DFT results

| Formula | Space group | Method | Remark | Calculated semilocal surface band gap [eV] |
|---|---|---|---|---|
| MgBe3TeSe3 | Pmn21, No. 31 | a search for surface states (r2SCAN) | may differ on a face or cut of like energy | 3.29 |